C38H20F12N4O4Pd2 (P-1) | r2SCAN+rVV10 | electrons per atom (filled shells, N 2p) 3.6 | band centre from the valence band top (filled shells, N 2p) -6.05 eV | electrons per atom (filled shells, H 1s) 0.7 | band centre from the valence band top (filled shells, H 1s) -6.96 eV | electrons per atom (filled shells, Pd 4d) 8.6 | band centre from the valence band top (filled shells, Pd 4d) -3.11 eV
Ba4GaI3 (C2/m) | r2SCAN+rVV10 | density 4.80 g/cm³ | energy above competing phases 11 meV/atom | cohesive energy 3.37 eV/atom | states at Fermi level 0.35 per eV per atom
La2PbAt2 (P-3m1) | r2SCAN+rVV10 | energy above hull 0.0 meV/atom | density 7.14 g/cm³ | formation energy with spin-orbit coupling -1.168 eV/atom | states at Fermi level with spin-orbit coupling 0.03 per eV per atom
defect chalcopyrite HgAl2Se4 (I-4), Li on Hg's site, in the growth that favours it most | r2SCAN with HSE06 band edges (remark: further charges may be stable) | formation energy with Fermi level at valence band top (charge +1) 1.04 eV | formation energy with Fermi level at valence band top (charge 0) 0.86 eV | formation energy with Fermi level at valence band top (charge -1) 1.55 eV
Sc₂RuAl₃(101̄0) surface (No. 194), Sc₂Al termination above 2 Al | r²SCAN | outer atoms move out from slab middle (Al) 0.04 Å | outer atoms move out from slab middle (Sc) -0.16 Å
Pd₆Cu₂Zn (No. 12) | r²SCAN | colour CIELAB (L*) 84 | colour CIELAB (a*) 1 | colour CIELAB (b*) 3 | colour CIELAB (C*) 3
Ba₄PSe₂Cl (No. 10) | r2SCAN+rVV10 | nearest neighbours (Ba–P) 3.18 Å | nearest neighbours (Ba–Se) 3.24 Å | nearest neighbours (Ba–Cl) 3.28 Å
ErPt2Si2 (P4/nmm) | r²SCAN | permittivity at 633 nm (ε1) -2.1 | permittivity at 633 nm (ε2) 11
ordered Ba₁.₅Ca₀.₅LaTe₃ (No. 12) | r2SCAN+rVV10 | states at Fermi level with spin-orbit coupling 0.40 per eV per atom
Rb₄ZnAs₂ (No. 166) | TASK | hole mass (harmonic mean over directions) 2.558 m_e
KMgSbCl₆(112̄0) surface (No. 149), 13.4-Å-thick slab | r2SCAN+D3(BJ) | surface ionization energy 6.95 eV
SrPdGe (P21/c) | r²SCAN | nearest neighbours (Pd–Ge) 2.44 Å | nearest neighbours (Sr–Pd) 3.05 Å
a-Ge₇Se₆₈S₂₅ | r2SCAN with HSE06's shift (remark: a learned potential made the glass) | refractive index at 1550 nm 2.440
Sr6Bi3IBr2 (C2/m), +4.5% biaxial strain in the (001) plane | DD-RSH-CAM | calculated band gap 1.70 eV
HfFeAl₄ (No. 51) | r²SCAN | volume 15.6 Å³/atom
Sr₃PdCu (No. 11) | N12 | density of states within about 0.2 eV of the Fermi level 0.536 states/eV per atom
Ba₂CuO₃ (No. 71), (001) in-plane biaxial strain of +0.75% | MACE-MPA-0 (machine-learned potential) | lowest optical phonon at the zone centre (negative if imaginary) 83.41 cm⁻¹
Pb₂PtCl₆ (No. 14) | r2SCAN+rVV10 | energy of formation -1.16 eV/atom
C₁₄H₁₆N₂S₄ (No. 15) | r2SCAN+rVV10 | elastic constant (C44) 9.2 GPa | elastic constant (C55) 7.8 GPa | elastic constant (C66) 4.5 GPa | elastic constant (C15) -6.2 GPa | elastic constant (C25) 2.8 GPa | elastic constant (C35) -1.2 GPa
Cs₂CoBr₄Cl₂ (No. 71) | r2SCAN+U+rVV10 | reflectance (450 nm) 18 % | reflectance (550 nm) 9 % | reflectance (633 nm) 5 % | reflectance (650 nm) 5 %
K₂MnI₅ (No. 107), neutral iodine vacancy (V_I) (1-fold site), cell size N_atoms = 32 | r²SCAN | net spin moment of the cell 17 μB | largest spin moment on one atom 4.316 μB
MoCoZn (No. 216) | r²SCAN | density 8.39 g/cm³ | cohesive energy 3.61 eV/atom | states at Fermi level 0.909 per eV per atom
PuGa₂ (No. 191) | r²SCAN | electrons per atom (filled shells, Ga 4p) 1.8 | band centre from the Fermi level (filled shells, Ga 4p) -2.86 eV
RbAcSnS₄ (No. 11) | r2SCAN+rVV10 | electron mass (along b) 0.46 m_e | electron mass (at 9° from a) 0.82 m_e | electron mass (at 9° from the normal to the ab plane) 2.2 m_e